When Sc₂GaN₃ (space group P3m1) is calculated with hybrid DFT (HSE06), the volume of the unit cell is 80.36 Å³ and the number of formula units Z is 1.
We ran rev-vdW-DF2 on CaAg₂C₂O₆ (space group P3̄) and found that its volume of the unit cell (11 atoms) is 147.5 Å³.
When La₃Ir₄Ge₄ (space group Immm) is calculated with r2SCAN+rVV10, the volume of the unit cell (Z = 2) is 447.3 Å³ and the volume per atom is 20.33 Å³.
When La2Cu2Ag (space group P4/mbm) is calculated with DFT (PBE), the volume of the unit cell is 237.2 Å³, the number of atoms in the cell is 10 and the volume per atom is 23.72 Å³.
We ran DFT (PBEsol) on Ni₂InSn₃ (space group Pn3̄m) and found that its volume of the unit cell is 234.4 Å³, its number of atoms in the cell is 12 and its volume per atom is 19.53 Å³.
We ran DFT (LDA) on SnGe₃O₈ (space group C2/m) and found that its volume of the unit cell is 236.3 Å³ and its number of formula units Z is 2.
We ran DFT (PBEsol) on AuCuGa₂Te₄ (space group I4̄2m) and found that its volume of the unit cell (Z = 2) is 450.3 Å³ and its volume per atom is 28.14 Å³.
When Y₃AgO (space group P4/mbm) is calculated with DFT (PBEsol), the volume of the unit cell (Z = 2) is 205.6 Å³.
We ran PBE+D3(BJ) on willemite-II Si₃N₄ (space group I4̄3d) and found that its volume of the unit cell is 268.2 Å³ and its number of formula units Z is 4.
We ran DFT (r2SCAN) on MnPdGe (space group P6̄2m) and found that its volume of the unit cell is 134.9 Å³, its number of formula units Z is 3 and its volume per atom is 14.99 Å³.
We ran DFT (PBEsol) on WAlO₄ (space group Pmmm) and found that its volume of the unit cell (12 atoms) is 122.8 Å³.
We ran hybrid DFT (HSE06) on BaPtTe₆ (space group P1̄) and found that its volume of the unit cell is 345.5 Å³, its number of formula units Z is 1 and its volume per atom is 43.19 Å³.
We ran PET-OMat-S (machine-learned potential) on KPrS₂ (space group R3̄m) and found that its volume of the unit cell (hexagonal axes, Z = 3) is 344.4 Å³.
We ran DFT (PBEsol) on KIn₄I₅ (space group I4/m) and found that its volume of the unit cell is 804.6 Å³, its number of atoms in the cell is 20 and its volume per atom is 40.23 Å³.
We ran HSEsol+SOC on Sn₂Ge₉Si (space group P3m1) and found that its volume of the unit cell is 287.3 Å³ and its number of atoms in the cell is 12.
When VOF3 (space group Imm2) is calculated with HSE06+D3, the volume of the unit cell (10 atoms) is 135.3 Å³ and the volume per atom is 13.53 Å³.